Calculated properties

Formula	Symmetry	Functional	Remark	Result
SrHg2	Cmmm	r²SCAN	doubtful: the cell's symmetry or starting geometry may have kept it from a lower structure	unit cell volume (6 atoms) 172.3 Å³; volume per atom 28.71 Å³
RbK2BiSe3	P2_13	r2SCAN+rVV10	-	unit cell volume (Z = 4) 948.1 Å³
RuNbO4	I-4m2	SevenNet-l3i5 (machine-learned potential)	-	unit cell volume 153.5 Å³; number of formula units Z 2; volume per atom 12.79 Å³
Co3Ag2PdSb6	R-3	r²SCAN	-	volume of the unit cell (hexagonal axes) 700.5 Å³; number of formula units Z 3
GaCrGeS5	P1	r2SCAN+rVV10	-	unit-cell volume 495.8 Å³; number of atoms in the cell 24
TiSnO4	P6_3mc	GGA-PBEsol	-	conventional cell volume 318.8 Å³; number of atoms in the cell 12
Co2SnGe2	P-3m1	r²SCAN	-	unit cell volume 75.76 Å³; number of atoms in the cell 5
NbInO2	R-3m	r²SCAN	-	unit cell volume (hexagonal axes, 12 atoms) 172.7 Å³
Ni2PtSe6	R-3	HSE06+D3(BJ)	-	cell volume V (hexagonal axes, 27 atoms) 475.2 Å³; volume per atom 17.60 Å³
RbLi2SbS4	I-42m	r2SCAN+rVV10	-	cell volume 392.8 Å³; number of formula units Z 2; volume per atom 24.55 Å³
Li2Ti3N4	R-3m	r²SCAN	-	conventional cell volume (hexagonal axes, 27 atoms) 244.4 Å³
La17LuSc6O36	P1	HSE	-	unit cell volume 973.8 Å³; number of formula units Z 1; volume per atom 16.23 Å³